DFT results

formula  symmetry  method  ΔE_hull [meV atom⁻¹]  cohesion energy [eV atom⁻¹]  density of states at the Fermi level [per eV per atom]  bare linear specific-heat coefficient γb [mJ/(mol K²)]  calculated density [g/cm³]
tetragonal Ge1 La2 Pd4 Zn3  P-4m2  r²SCAN  53  3.98  0.49  11.4  8.30